First-principles data

MgTe (magnesium telluride) [F4̄3m, cubic]
functional: r²SCAN
conventional cell volume: 269.6 Å³
number of formula units Z: 4
volume per atom: 33.70 Å³

K₅AgAs₂ [P6₃/mmc, hexagonal]
functional: r²SCAN+rVV10
unit-cell volume: 543.8 Å³
number of atoms in the cell: 16
volume per atom: 33.99 Å³

ZrTiO4 [C2/m]
functional: rigid-ion Morse (force field)
volume of the unit cell (24 atoms): 325.0 Å³

SrAg2PbS4 [I-42m]
functional: GGA-PBEsol
unit cell volume: 363.4 Å³
number of formula units Z: 2
volume per atom: 22.71 Å³

Na₄Mn₄P₃N [Pmmn, orthorhombic]
functional: r²SCAN
unit-cell volume (Z = 2): 427.7 Å³

Li2Ba2UN4 [C2/m]
functional: r²SCAN
cell volume (Z = 2): 265.9 Å³
volume per atom: 14.77 Å³

SrOs₂As₂ [I4/mmm, tetragonal]
functional: r²SCAN+rVV10
conventional cell volume: 198.6 Å³
number of formula units Z: 2
volume per atom: 19.86 Å³

ScTaO₄ (scandium orthotantalate) [P4̄m2, tetragonal]
functional: GGA-PBE
unit cell volume: 64.81 Å³
number of formula units Z: 1
volume per atom: 10.80 Å³

Sb2O3 [P321]
functional: r²SCAN+rVV10
unit cell volume: 109.8 Å³
number of atoms in the cell: 5

InZr₄Cu [P4/mmm, tetragonal]
functional: r²SCAN
cell volume: 126.3 Å³
number of atoms in the cell: 6
volume per atom: 21.04 Å³

HfS₂Br₂ [C2/m, monoclinic]
functional: PET-OMat-S+D3(BJ) (machine-learned potential)
cell volume: 505.9 Å³
number of atoms in the cell: 20

Na₂Mg₂OS₂ [I4/mmm, tetragonal]
functional: r²SCAN+rVV10
unit cell volume: 228.9 Å³
number of formula units Z: 2

chalcopyrite-ordered InGaAs₂
functional: PET-OMAD-S (machine-learned potential)
volume of the conventional unit cell: 405.4 Å³
number of atoms in the cell: 16
volume per atom: 25.34 Å³

Ba₃SiTe₄Br₂ [Cmc2₁, orthorhombic]
functional: r²SCAN
unit-cell volume: 1637 Å³
number of formula units Z: 4

CaAl2Si2-type BaCd₂As₂
functional: HSE06
unit cell volume: 138.6 Å³
number of formula units Z: 1

1T-TaS2 [P-3m1]
functional: PBE+D3(BJ)
unit cell volume (3 atoms): 55.43 Å³
volume per atom: 18.48 Å³

Ti₆N₅ [C2/m, monoclinic]
functional: r²SCAN
unit cell volume: 226.8 Å³
number of formula units Z: 2
volume per atom: 10.31 Å³

AgHf₂O₃(BO₃) [Pbca, orthorhombic]
functional: r²SCAN
volume of the conventional unit cell (80 atoms): 908.0 Å³

Sr₂CuGaO₃S [P4/nmm, tetragonal]
functional: r²SCAN
cell volume: 235.6 Å³
number of formula units Z: 2

Heusler DyPd₂In
functional: SevenNet-0 (machine-learned potential)
unit cell volume (Z = 4): 314.9 Å³

Mg₂Ag₃Ga₈ [C2/m, monoclinic]
functional: r²SCAN
volume of the unit cell (26 atoms): 494.5 Å³
volume per atom: 19.02 Å³

In₃Ga₃P₂As₄ [P3m1, trigonal]
functional: PET-OMAD-S (machine-learned potential)
cell volume: 294.6 Å³
number of atoms in the cell: 12

GaTe (gallium monotelluride) [R3m, rhombohedral]
functional: rev-vdW-DF2
unit cell volume (hexagonal axes): 367.8 Å³
number of formula units Z: 6

YAuO2 [P63/mmc]
functional: MACE-MPA-0 (machine-learned potential)
unit cell volume: 136.7 Å³
number of formula units Z: 2